Computed values

formula	space group	case	functional	proportion of states on the magnetic ions at the poorer edge of the DMFT band gap, defined as 0 if the gap is absent or set by a broad band [%]
LiNi4O8	F-43m	double counting: following, bands: pbesol, kelvin: 600	PBEsol+DMFT at 600 K	0.00
LiNi	P-6m2	double counting: fixed, bands: pbesol, kelvin: 600	PBEsol+DMFT at 600 K with a fixed double counting	0.00